Calculated properties

At the r2SCAN meta-GGA level, B2 ScPt in Pm-3m shows an absorption of a small sphere in water (400 to 700 nm) of 33 μm²/μm³ and an absorption of a small sphere in water (700 to 1350 nm) of 5.3 μm²/μm³. At the G0W0 with spin-orbit coupling level, ordered Ga0.2Al0.8Sb in Imm2, No. 44 shows a theoretical band gap of 1.6 eV. In the lab, Ga0.2Al0.8Sb (alloy, F-43m) shows a band gap of 1.49 eV (300 K, cast ingot, p-type 8.6e17 to 2.8e18 cm-3, optical). At the r2SCAN+rVV10 level, Ba2HgBi2 in Cmc21, No. 36 shows a mean Bader charge (Ba) of 1.28 e, a mean Bader charge (Hg) of -0.39 e and a mean Bader charge (Bi) of -1.08 e. According to r2SCAN meta-GGA, a random alloy of CaLu1.5Al0.5O4 in Pnma, No. 62 has a volume of 12 Å³/atom. According to HSE06 hybrid DFT, K2Ta2Se3S in P3m1, No. 156 has a theoretical smallest direct gap of 1.323 eV. According to r2SCAN+rVV10, PdSO3 in P21/m, No. 11 (at a temperature of 600 K) has a frequency below which heat is carried in 100 nm grains (50%) of 63 cm-1. According to r2SCAN meta-GGA, Zr2ZnAl2 in C2/m, No. 12 has an elastic constant (C11) of 231 GPa, an elastic constant (C12) of 79.7 GPa, an elastic constant (C13) of 36.8 GPa, an elastic constant (C22) of 160 GPa, an elastic constant (C23) of 101 GPa and an elastic constant (C33) of 195 GPa. At the r2SCAN and PBEsol+U level, FeGa2Se4 in P-42m shows a static permittivity of 11. At the r2SCAN meta-GGA level, Sc5MgCo4 in P4/mmm, No. 123 shows a states at the Fermi level per eV per atom of its element (Sc 3d) of 0.32 and a states at the Fermi level per eV per atom of its element (Co 3d) of 0.15. According to r2SCAN+rVV10, ordered InTe0.5Se0.5 in I41/amd, No. 141 has a nearest neighbours (In–Se) of 2.87 Å and a nearest neighbours (In–Te) of 3.02 Å. According to HSE06 + SOC, electrons in BaPdS2 in Cmcm, No. 63 has a highest power factor over relaxation time (with a coefficient of at least 100 microvolt per K, 300 K) of 3.1 ×10¹⁰ W/(m K² s). At the r2SCAN+rVV10 level, Y2Ni2IBr in P3m1 shows an energy of formation of -1.1 eV/atom.